First-principles data

r2SCAN+rVV10 predicts that magnesium mercury selenide (Mg<sub>2</sub>HgSe<sub>3</sub>) (No. 9) (at 300 K) has a lattice thermal conductivity within one 100 nm grain (a) of 0.82 W/(m K), a lattice thermal conductivity within one 100 nm grain (b) of 0.67 W/(m K) and a lattice thermal conductivity within one 100 nm grain (c) of 1.0 W/(m K).

r2SCAN+rVV10 gives cesium samarium cadmium selenide (CsSmCdSe<sub>3</sub>) (No. 63) (at 300 K) a lattice thermal conductivity within one 100 nm grain (a) of 1.5 W/(m K), a lattice thermal conductivity within one 100 nm grain (b) of 0.45 W/(m K) and a lattice thermal conductivity within one 100 nm grain (c) of 1.0 W/(m K).

r2SCAN gives rhodium(III) fluoride (RhF<sub>3</sub>) (No. 167) (at 600 K) a lattice thermal conductivity within one 100 nm grain (a) of 7.2 W/(m K), a lattice thermal conductivity within one 100 nm grain (b) of 7.2 W/(m K) and a lattice thermal conductivity within one 100 nm grain (c) of 11 W/(m K).